Calculated properties

CaB$_{2}$C$_{2}$ (space group Pnnm)
functional: PBEsol
lowest optical phonon at the zone centre (negative if imaginary): 129.5 cm⁻¹

CaZr$_{2}$Ir$_{2}$ (space group I4/mmm)
functional: HSE06
lowest optical phonon at the zone centre (negative if imaginary): 102.3 cm⁻¹

ordered In$_{0.75}$Al$_{0.25}$As$_{0.5}$Sb$_{0.5}$ (space group Pmm2), uniaxial strain ε = +1% along [010]
functional: PBEsol
lowest optical phonon at the zone centre (negative if imaginary): 34.87 cm⁻¹

CrNi$_{2}$Ga (space group P4/mmm)
functional: PBEsol
lowest optical phonon at the zone centre (negative if imaginary): 165.2 cm⁻¹